Compound  Symmetry  Method  Result  expt.
NiTeF2  R-3m, no. 166  r2SCAN+U+rVV10  energy above hull 240 meV/atom; states at Fermi level 0.23 per eV per atom; unenhanced Sommerfeld coefficient 2.16 mJ/(mol K²); density 5.00 g/cm³; formation energy with spin-orbit coupling -1.484 eV/atom  -
MgInGa6  Pmm2, no. 25  r2SCAN meta-GGA  energy above hull 95 meV/atom; cohesive energy 2.61 eV/atom; states at Fermi level 0.35 per eV per atom; unenhanced Sommerfeld coefficient 6.56 mJ/(mol K²); density 5.86 g/cm³  -
CeSbN  P4/nmm, no. 129  r2SCAN meta-GGA  energy above hull 0.0 meV/atom; cohesive energy 5.03 eV/atom; states at Fermi level 0.47 per eV per atom; unenhanced Sommerfeld coefficient 3.33 mJ/(mol K²); density 6.97 g/cm³; formation energy with spin-orbit coupling -1.272 eV/atom  -
Ce2Mg17Ru4  I-42m, no. 121  r2SCAN meta-GGA  energy above hull 0.0 meV/atom; cohesive energy 2.90 eV/atom; states at Fermi level 0.44 per eV per atom; unenhanced Sommerfeld coefficient 24.2 mJ/(mol K²); density 3.76 g/cm³  -
Mn2RuGe  F-43m, no. 216  r2SCAN meta-GGA  energy above hull 35 meV/atom; cohesive energy 4.38 eV/atom; states at Fermi level 0.64 per eV per atom; unenhanced Sommerfeld coefficient 6.04 mJ/(mol K²); density 8.71 g/cm³  -
ScMg2Ag  I4/mmm, no. 139  r2SCAN meta-GGA  energy above hull 0.0 meV/atom; cohesive energy 2.74 eV/atom; states at Fermi level 0.52 per eV per atom; unenhanced Sommerfeld coefficient 4.96 mJ/(mol K²); density 4.05 g/cm³  -
alpha-gold monoselenide (AuSe)  -  r2SCAN+rVV10  energy above hull 0.0 meV/atom; cohesive energy 3.34 eV/atom; states at Fermi level 0.10 per eV per atom; unenhanced Sommerfeld coefficient 0.48 mJ/(mol K²); density 9.75 g/cm³; formation energy with spin-orbit coupling -0.082 eV/atom  AuSe (α, C2/m): formation enthalpy -1.9 kcal/mol, or -0.0412 eV/atom (298 K)
BaAg5Al2  Immm  r2SCAN meta-GGA  energy above hull 111 meV/atom; cohesive energy 3.05 eV/atom; states at Fermi level 0.41 per eV per atom; unenhanced Sommerfeld coefficient 7.76 mJ/(mol K²); density 7.00 g/cm³  -
La6RhPd5  Immm, no. 71  r2SCAN meta-GGA  energy above hull 78 meV/atom; cohesive energy 4.89 eV/atom; states at Fermi level 0.71 per eV per atom; unenhanced Sommerfeld coefficient 20.0 mJ/(mol K²); density 8.34 g/cm³  -
Sr3CaAs2N  Immm, no. 71  r2SCAN+rVV10  energy above hull 52 meV/atom; cohesive energy 3.91 eV/atom; states at Fermi level 0.39 per eV per atom; unenhanced Sommerfeld coefficient 6.44 mJ/(mol K²); density 4.20 g/cm³  -
RhAuSb6  C2/m, no. 12  r2SCAN+rVV10  energy above hull 80 meV/atom; cohesive energy 3.46 eV/atom; states at Fermi level 0.50 per eV per atom; unenhanced Sommerfeld coefficient 9.36 mJ/(mol K²); density 7.98 g/cm³; formation energy with spin-orbit coupling -0.160 eV/atom  -
Sr2Pd4CuP3  P-4m2  r2SCAN meta-GGA  energy above hull 90 meV/atom; cohesive energy 4.18 eV/atom; states at Fermi level 0.48 per eV per atom; unenhanced Sommerfeld coefficient 11.3 mJ/(mol K²); density 7.00 g/cm³  -
Sc6Co2Al  Immm, no. 71  r2SCAN meta-GGA  energy above hull 13 meV/atom; cohesive energy 4.38 eV/atom; states at Fermi level 0.85 per eV per atom; unenhanced Sommerfeld coefficient 18.09 mJ/(mol K²); density 3.91 g/cm³  -
Zr4In  Imma, no. 74  r2SCAN meta-GGA  energy above hull 112 meV/atom; cohesive energy 5.16 eV/atom; states at Fermi level 1.19 per eV per atom; unenhanced Sommerfeld coefficient 14.05 mJ/(mol K²); density 7.09 g/cm³  -
Ta2PdTe5  Cmcm, no. 63  r2SCAN+rVV10  energy above hull 5 meV/atom; cohesive energy 4.63 eV/atom; states at Fermi level 0.13 per eV per atom; unenhanced Sommerfeld coefficient 2.48 mJ/(mol K²); density 8.31 g/cm³; formation energy with spin-orbit coupling -0.422 eV/atom  -
NaCu3F6  Cmmm, no. 65  r2SCAN+U  energy above hull 76 meV/atom; states at Fermi level 0.44 per eV per atom; unenhanced Sommerfeld coefficient 10.5 mJ/(mol K²); density 4.42 g/cm³  -
Ti2Ir6B  Fm-3m  r2SCAN meta-GGA  energy above hull 5 meV/atom; cohesive energy 7.24 eV/atom; states at Fermi level 0.33 per eV per atom; unenhanced Sommerfeld coefficient 7.02 mJ/(mol K²); density 16.98 g/cm³; formation energy with spin-orbit coupling -0.738 eV/atom  -
ReBe22  Fd-3m  r2SCAN meta-GGA  energy above hull 0.0 meV/atom; cohesive energy 4.03 eV/atom; states at Fermi level 0.15 per eV per atom; unenhanced Sommerfeld coefficient 8.0 mJ/(mol K²); density 3.37 g/cm³; formation energy with spin-orbit coupling -0.065 eV/atom  density 3.304 g/cm³ (X-ray density)
CoNiZn2  P4/mmm, no. 123  r2SCAN meta-GGA  energy above hull 79 meV/atom; cohesive energy 3.17 eV/atom; states at Fermi level 0.38 per eV per atom; unenhanced Sommerfeld coefficient 3.56 mJ/(mol K²); density 8.79 g/cm³  -
HfZr4Zn  P4/mmm, no. 123  r2SCAN meta-GGA  energy above hull 65 meV/atom; cohesive energy 5.16 eV/atom; states at Fermi level 1.38 per eV per atom; unenhanced Sommerfeld coefficient 19.50 mJ/(mol K²); density 7.79 g/cm³; formation energy with spin-orbit coupling -0.060 eV/atom  -
Nb3W5  Im-3m, no. 229  r2SCAN meta-GGA  energy above hull 12 meV/atom; cohesive energy 7.44 eV/atom; states at Fermi level 0.44 per eV per atom; unenhanced Sommerfeld coefficient 8.32 mJ/(mol K²); density 15.04 g/cm³; formation energy with spin-orbit coupling -0.037 eV/atom  -
Cu3GeBr2F6  C2/m, no. 12  r2SCAN+U  energy above hull 85 meV/atom; states at Fermi level 0.19 per eV per atom; unenhanced Sommerfeld coefficient 5.3 mJ/(mol K²); density 4.91 g/cm³  -
FeNb3S6  P6322, no. 182  r2SCAN meta-GGA  energy above hull 0.0 meV/atom; cohesive energy 5.37 eV/atom; states at Fermi level 0.48 per eV per atom; unenhanced Sommerfeld coefficient 11.4 mJ/(mol K²); density 4.90 g/cm³  density 4.98 g/cm³ (edgarite)
LaOs2B2  Fddd, no. 70  r2SCAN meta-GGA  energy above hull 0.0 meV/atom; cohesive energy 7.03 eV/atom; states at Fermi level 0.31 per eV per atom; unenhanced Sommerfeld coefficient 3.70 mJ/(mol K²); density 11.68 g/cm³; formation energy with spin-orbit coupling -0.507 eV/atom  -